Computed values

WC run on Cs2RbAsF6 in Fm-3m, No. 225 finished: unit-cell volume = 841.3 Å³, number of formula units Z = 4